{"formula": "ScNb2Fe9", "sg": "R-3m", "xc": "r²SCAN", "saturation magnetisation μ_0M_s [T]": 1.30, "spin polarization at EF [%]": 14}
{"formula": "CaCuGe2O6", "sg": "C2/c", "xc": "r²SCAN", "NV (300 K) [per cm³]": 2.1e+20, "VB1–VB2 splitting in the spin channel of the VBM [eV]": 0.03, "absolute VBM↑–VBM↓ separation [eV]": 0.48}
{"formula": "Pt3RhCa2", "sg": "No. 166", "xc": "r²SCAN", "elastic shear modulus [GPa]": 70.3, "elastic modulus (E) [GPa]": 182, "Poisson ratio": 0.29, "density [g/cm^3]": 11.6, "B [GPa]": 148, "universal anisotropy": 0.25}
{"formula": "K3NaHf2O6", "sg": "C2/m", "xc": "HSE06", "calculated band gap Eg [eV]": 6.13}
{"formula": "SnIn2CoO6", "sg": "No. 146", "xc": "r²SCAN+U", "elastic shear modulus [GPa]": 66.8, "elastic modulus (E) [GPa]": 177, "Poisson ratio": 0.33, "density [g/cm^3]": 6.93, "B [GPa]": 169, "universal anisotropy": 0.24}
{"formula": "MoSmO4Br", "sg": "No. 2", "xc": "r²SCAN shifted to the HSE06 gap", "long-wavelength refractive index": 2.00, "ε∞": 4.02, "refractive index at 589 nm": 2.06, "optical anisotropy Δn in the long-wavelength limit": 0.158, "birefringence at a wavelength of 589 nm": 0.176, "constringence": 25}
{"formula": "Be2TeSe", "sg": "I-42d", "xc": "r²SCAN+rVV10", "calculated band gap Eg [eV]": 2.55}
{"formula": "RhCo5O8", "sg": "No. 166", "case": "evaluated at temperature T = 300 K", "xc": "r²SCAN+U", "third-order force as a percentage of the second-order force for classical thermal displacements": 14, "percentage share of four-phonon interactions in the scattering of heat-conducting phonons": 4, "percent of lattice heat conduction due to interband phonon tunneling": 1}
{"formula": "Mg(OH)F", "sg": "Pnma", "xc": "r²SCAN", "ε∞": 2.23, "ε0 − ε∞": 3.66, "RI": 1.49, "linear birefringence": 0.005, "sub-bandgap reflectance": 0.039, "high-frequency polarizability α∞ [Å³ per formula unit]": 2.50}
{"formula": "BaAg2GeSeS3", "sg": "P1", "case": "(10-1) surface, ending in half a plane of Ba over S", "xc": "r²SCAN+rVV10", "mean surface excess energy per unit area [J/m^2]": 0.59, "mean surface stress (fxx + fyy)/2 (tension positive) [N/m]": 0.3}
{"formula": "calcite-type iron borate", "xc": "HSE06", "birefringence Δn (λ = 193 nm, HSE06 bands)": 0.093, "193 nm refractive index calculated with the HSE06 hybrid functional": 1.63}
{"formula": "Nd3LaRb4Se8", "sg": "No. 166", "xc": "r²SCAN+rVV10 shifted to the HSE06 gap", "remark": "4f levels left out", "calculated absorption onset relative to the band gap [eV]": 0.44, "threshold energy for direct absorption of 10 per micrometer [eV]": 3.33, "coefficient of direct absorption for 589 nm light [per μm]": 0.00, "maximum theoretical PV efficiency for a 0.5-micrometer-thick absorber (direct absorption only) [%]": 2.8}
{"formula": "ScCuBaTe3", "sg": "No. 63", "xc": "r²SCAN+rVV10", "energy spacing of the two uppermost valence bands [eV]": 0.05}
{"formula": "SmRh(110) on CoSi(110)", "xc": "r²SCAN+rVV10", "work of separation [J/m^2]": 3.30, "minimum interfacial distance [angstrom]": 2.31, "ΔΦ (SmRh relative to CoSi) [eV]": -1.72}
{"formula": "BaPd4Ga4", "sg": "I4/m", "xc": "r²SCAN", "electronic density of states at the Fermi level N(EF) [per eV per atom]": 0.30}
{"formula": "MgCd2S3", "sg": "Cmc21", "xc": "r²SCAN+rVV10", "calculated min. direct gap [eV]": 2.38}
{"formula": "alpha-cristobalite beryllium fluoride", "sg": "No. 92", "xc": "r²SCAN", "ΔE_hull [meV/atom]": 6, "cohesive energy (E_coh) [eV per atom]": 5.35, "density [g/cm^3]": 2.23, "measured": "BeF2 (amorphous, vitreous): density 2 g/cm³; BeF2 (phase not stated): cohesive energy 5.13 eV per atom (heats of formation)"}
{"formula": "Fr6I5Cl", "sg": "C2/m", "xc": "r²SCAN+rVV10", "E_form [eV per atom]": -1.77}
{"formula": "Zn2Sn3O8", "sg": "C2/m", "case": "at 600 K", "xc": "r²SCAN", "phonon frequency at which cumulative κ_lat reaches 50% of the total [1/cm]": 57, "phonon frequency at which cumulative κ_lat reaches 90% of the total [1/cm]": 134}
{"formula": "GaInAg2Se4", "sg": "No. 82", "case": "Si_Ga, in the growth limit that most favours this defect", "xc": "r²SCAN+rVV10 with HSE06 band edges", "formation energy ΔEf with the Fermi level at the center of the bandgap [eV]": 0.41}
{"formula": "TiP2O6F2", "sg": "P-3", "xc": "r²SCAN+rVV10", "vibrational free energy F_vib at T = 50 K [meV/atom]": 93, "vibrational free energy F_vib at T = 100 K [meV/atom]": 91, "vibrational free energy F_vib at T = 200 K [meV/atom]": 84, "vibrational free energy F_vib at T = 298 K [meV/atom]": 70, "vibrational free energy F_vib at T = 600 K [meV/atom]": -4, "vibrational free energy F_vib at T = 1000 K [meV/atom]": -152}
{"formula": "ordered In0.75Al0.25Sb", "sg": "No. 121", "case": "electrons", "xc": "HSE06 + SOC", "Seebeck coefficient (1e+18 cm⁻³ doping, 900 K) [uV/K]": -324, "Seebeck coefficient (1e+19 cm⁻³ doping, 900 K) [uV/K]": -210, "Seebeck coefficient (1e+20 cm⁻³ doping, 900 K) [uV/K]": -160}
{"formula": "Rb2CdCl4 (rubidium tetrachlorocadmate)", "sg": "No. 139", "case": "(101) surface plane, terminated by half a layer of Cl, with Rb beneath", "xc": "r²SCAN+rVV10", "calculated Eg,surf [eV]": 3.85}
{"formula": "LaTa2Fe3", "sg": "P4/mmm", "case": "spins ferromagnetic", "xc": "PBEsol", "E_form [eV per atom]": -0.04}
{"formula": "VRb2KO4", "sg": "No. 121", "case": "at 2.5 GPa", "xc": "HSE06", "calculated band gap Eg [eV]": 5.35}
{"formula": "NiMn5", "sg": "No. 194", "xc": "PBEsol", "remark": "doubtful", "reflectance (589 nm) [%]": 63.85, "refractive index at 589 nm": 3.635, "extinction coefficient k at 589 nm": 4.329, "refractive index at 193 nm": 1.002, "extinction coefficient k at 193 nm": 2.296}
{"formula": "ordered Ba0.5Ca0.5Te", "sg": "No. 166", "xc": "r²SCAN+rVV10", "maximum phonon frequency [1/cm]": 207, "zone-center wavenumber νLO of the highest longitudinal mode [1/cm]": 207, "phonon band center [1/cm]": 102, "Debye temperature ΘD based on the mean phonon frequency ⟨ω⟩ [K]": 196, "width of the widest forbidden frequency range between phonon bands [1/cm]": 0, "vibrational energy at 0 K [meV/atom]": 19.0}
{"formula": "Re4NdSi2", "sg": "No. 58", "xc": "r²SCAN", "Nd 5d PDOS at EF (states/eV/Nd atom)": 0.22, "Re 5d PDOS at EF (states/eV/Re atom)": 0.52, "Si 3p PDOS at EF (states/eV/Si atom)": 0.10}
{"formula": "Al2Rb4S5", "sg": "No. 33", "xc": "r²SCAN+rVV10 shifted to the HSE06 gap", "refractive index along the a axis at 589 nm": 1.94, "refractive index at 589 nm for light polarized along b": 1.93, "refractive index nc at 589 nm": 1.96}
{"formula": "HfN(100) contact to HfS2 monolayer", "xc": "r²SCAN+rVV10", "unrelaxed work of adhesion [J/m^2]": 1.99, "interface distance d [angstrom]": 2.62, "contact work function [eV]": 2.24, "change in E_vac after adding the 2D layer [eV]": 2.74}
{"formula": "Rh5TiSc2B2", "sg": "No. 127", "case": "(311) surface plane, terminated by half a layer of Rh, with ScRhB beneath", "xc": "r²SCAN", "surface energy per unit area [J/m^2]": 2.21}
{"formula": "C21H17NO", "sg": "P21", "xc": "r²SCAN+rVV10", "m*_DOS (electrons) [m₀]": 7.7, "effective density of states for electrons at room temperature [per cm³]": 5.3e+20, "energy separation to the next conduction band [eV]": 0.00, "effective mass of a hole (m*h) [m₀]": 5.2, "hole density-of-states effective mass [m₀]": 3.5, "NV (300 K) [per cm³]": 1.7e+20}